Calculated properties

| formula | symmetry | case | functional | defect formation energy [eV] |
|---|---|---|---|---|
| Sc2NiAl | Pmm2, No. 25 | neutral vacancy on the scandium sublattice (V_Sc) (14-fold site), 32-atom cell, from the pure elements | r²SCAN | 2.41 |